DFT results

When Pt3TeS2Se3 in P3m1 is calculated with r²SCAN+D3(BJ) (remark: without LO-TO splitting), the ω_max(Γ) is 321 cm^-1. When GaAl3BAs5 in R3m, rhombohedral ((0001) biaxial strain, ε = -0.75%) is calculated with r2SCAN (remark: without LO-TO splitting), the ω_max(Γ) is 632 cm^-1. When U4CoGa12 in Im-3m is calculated with r2SCAN (remark: without LO-TO splitting), the ω_max(Γ) is 228 cm^-1. When Zr2MoO6 (zirconium molybdenum oxide) in P-1, triclinic is calculated with r²SCAN+U (remark: without LO-TO splitting), the ω_max(Γ) is 778 cm^-1. When In2Hf3N4 (indium hafnium nitride) in P-3m1, trigonal is calculated with PET-OMat-S (machine-learned potential) (remark: without LO-TO splitting), the ω_max(Γ) is 401 cm^-1. We ran r²SCAN+rVV10 on BaTe2F10 in C2/c, monoclinic (remark: without LO-TO splitting) and found that its ω_max(Γ) is 614 cm^-1. When La2Sb2Te3 in R-3m is calculated with rVV10 (remark: without LO-TO splitting), the ω_max(Γ) is 132 cm^-1. We ran PBEsol on the Nb-Mo-Rh-Al compound NbMoRhAl in P4mm, tetragonal (remark: without LO-TO splitting) and found that its ω_max(Γ) is 332 cm^-1. When the Hf-Ru compound Hf2Ru in P-3m1, trigonal is calculated with MACE-MPA-0 (machine-learned potential) (remark: without LO-TO splitting), the ω_max(Γ) is 148 cm^-1. When NbTi2Ru in P4/mmm is calculated with PET-OMat-S (machine-learned potential) (remark: without LO-TO splitting), the ω_max(Γ) is 291 cm^-1. When Au2NiSn in P4/mmm is calculated with optB86b-vdW (remark: without LO-TO splitting), the ω_max(Γ) is 155 cm^-1. When CdHgZn2S4 in P-42m (+5.4% shear strain between [110] and [001]) is calculated with SOGGA (remark: without LO-TO splitting), the ω_max(Γ) is 307 cm^-1.